Task: estimate the r2SCAN meta-GGA result for cubic Ag1 Ar2 Bi1 F6 (Fm-3m).
Answer: magnetic moment 0.00 μB per formula unit

Q: What does DFT (PBEsol) give for tetragonal Hf-Zr-Pd compound Hf6Zr8Pd7 (I4/mmm)?
A: The net magnetic moment is 0.00 μB/formula unit.

Task: estimate the r²SCAN+rVV10 result for Li2Te2O5 (P21/c).
Answer: total spin moment per formula unit 0.00 μB

Task: estimate the r²SCAN+rVV10 result for monoclinic UTi3S8 (uranium titanium sulfide) (C2/m).
Answer: magnetic moment 2.00 μB per formula unit

Task: estimate the r2SCAN meta-GGA result for monoclinic Ca5 Li8 Mg1 N12 Si4 (P2/m).
Answer: magnetic moment 0.00 μB per formula unit

Q: What does r2SCAN meta-GGA give for tetragonal Ge1 Mg1 P2 (P4_12_12)?
A: The net moment per formula unit is 0.00 μB.

Q: What does r²SCAN+rVV10 give for triclinic Bi23 Mn1 Pb2 S3 Se18 Te1 Th1 (P1) (remark: the magnetic order is undecided)?
A: The total magnetic moment per formula unit is 4.9 μB.

Q: What does r²SCAN+rVV10 give for monoclinic N6 Zn1 (P2_1/c)?
A: The total magnetic moment per formula unit is 0.00 μB.

Q: What does r2SCAN meta-GGA give for Na2Sr3Pt (Cmmm)?
A: The magnetic moment is 0.00 μB per formula unit.

Q: What does r2SCAN meta-GGA give for monoclinic O6 Pb2 Po1 Te1 (P2_1)?
A: The net moment per formula unit is 0.00 μB.

Q: What does r2SCAN meta-GGA give for KGa(CN2)2 (I4/mcm)?
A: The magnetic moment is 0.00 μB per formula unit.

Q: What does r2SCAN meta-GGA give for tetragonal YCoNiSi2 (yttrium cobalt nickel silicide) (I-4m2)?
A: The net magnetic moment is 1.32 μB per formula unit.

Q: What does DFT (PBE) give for cubic LaTiO3 (Pm-3m)?
A: The total spin moment is 0.00 μB/formula unit.

Q: What does r2SCAN meta-GGA give for orthorhombic Sr-Mo-Fe compound SrMoFe (Imma)?
A: The net magnetic moment is 0.00 μB/formula unit.

Q: What does r2SCAN meta-GGA give for monoclinic V7FeO12 (vanadium iron oxide) (Cm) (remark: another spin order may be lower)?
A: The magnetic moment is 17.0 μB/formula unit.

Task: estimate the optB86b-vdW result for rhombohedral Mo1 O6 Si1 Sn2 (R3) (remark: another spin order may be lower).
Answer: magnetic moment per formula unit 2.0 μB

Q: What does HSEsol give for rhombohedral La2NiTiO6 (lanthanum nickel titanium oxide) (R-3) (remark: not the ground state)?
A: The net moment per formula unit is 2.0 μB.

Task: estimate the HSE06 hybrid DFT result for monoclinic CdAl4O7 (cadmium aluminum oxide) (C2/c).
Answer: magnetic moment 0.00 μB/formula unit

Task: estimate the r²SCAN+rVV10 result for rhombohedral Cs3Na3As2 (cesium sodium arsenide) (R-3m).
Answer: total magnetic moment 0.00 μB per formula unit

Task: estimate the r²SCAN+U result for monoclinic Ge2 Mn1 O6 Sr1 (C2/c).
Answer: total spin moment per formula unit 0.00 μB

Task: estimate the HSE06 hybrid DFT result for Ta5Mn4Co (P4/mmm) (remark: other calculations of this phase find no net moment).
Answer: magnetic moment 1.91 μB per formula unit

Q: What does HSE06 hybrid DFT give for cubic Fe-Ni compound Fe7Ni (Im-3m)?
A: The total magnetic moment is 20.79 μB/formula unit.

Q: What does DFT-LDA give for monoclinic Mn-Co-Fe compound MnCoFe2 (C2/m)?
A: The net moment m per formula unit is 0.00 μB.

Q: What does r2SCAN meta-GGA give for orthorhombic Sc4GaSnO (scandium gallium tin oxide) (Cmcm)?
A: The net moment m per formula unit is 0.99 μB.